DFT results

Task: estimate the r2SCAN result for Ag2 Ba5 Sr1 (space group Immm).
Answer: ρλ product along the least favorable axis 54.7 ×10⁻¹⁶ Ω m²

Task: estimate the r2SCAN result for Sc2Pt5Au (space group Pbam).
Answer: ρλ product along the least favorable axis 30.5 ×10⁻¹⁶ Ω m²

Task: estimate the r2SCAN result for Ca1 Ge6 Ru4 (space group I-42m).
Answer: ρλ product along the least favorable axis 123 ×10⁻¹⁶ Ω m²

Q: What does r2SCAN give for Ag3 Ni2 Y2 (space group Cmmm)?
A: The ρλ product along the least favorable axis is 19.7 ×10⁻¹⁶ Ω m².

Task: estimate the r2SCAN result for Ba1 In2 Sr8 (space group C2/m).
Answer: ρλ product along the least favorable axis 77.9 ×10⁻¹⁶ Ω m² and spin polarization of the current 11 %

Q: What does r2SCAN give for Ag3 Au3 In1 (space group P6_3/m)?
A: The ρλ product along the least favorable axis is 16.4 ×10⁻¹⁶ Ω m².

Q: What does r2SCAN give for Ni1 Pd2 Pt1 (space group C2/m)?
A: The ρλ product along the least favorable axis is 12.3 ×10⁻¹⁶ Ω m² and the spin polarization of the current is 16 %.

Q: What does r2SCAN give for V5Rh6Si (space group Immm)?
A: The ρλ product along the least favorable axis is 85.7 ×10⁻¹⁶ Ω m².

Q: What does r2SCAN give for TiVP2 (space group P-3m1)?
A: The ρλ product along the least favorable axis is 31.8 ×10⁻¹⁶ Ω m².

Task: estimate the r2SCAN result for Ba2Pd3PtIn4 (space group P-4m2).
Answer: ρλ product along the least favorable axis 40.7 ×10⁻¹⁶ Ω m²

Task: estimate the r2SCAN result for Cu4 Si4 Sr3 (space group Immm).
Answer: ρλ product along the least favorable axis 29.8 ×10⁻¹⁶ Ω m²

Task: estimate the r2SCAN result for Cr1 Ir1 Rh2 (space group P4/mmm).
Answer: ρλ product along the least favorable axis 6.04 ×10⁻¹⁶ Ω m²

Q: What does r2SCAN+rVV10 give for Bi3 Se6 Sn1 (space group P2_1/m)?
A: The ρλ product along the least favorable axis is 818 ×10⁻¹⁶ Ω m².

Q: What does r2SCAN give for NbV2Mo3 (space group P4/mmm)?
A: The ρλ product along the least favorable axis is 8.82 ×10⁻¹⁶ Ω m².

Task: estimate the r2SCAN result for Al2 Cu2 Hf1 Pd2 Zr1 (space group P-4m2).
Answer: ρλ product along the least favorable axis 16.8 ×10⁻¹⁶ Ω m²

Q: What does r2SCAN+U+rVV10 give for Cr1 O10 V3 (space group P-4m2)?
A: The ρλ product along the least favorable axis is 264 ×10⁻¹⁶ Ω m² and the spin polarization of the current is 100 %.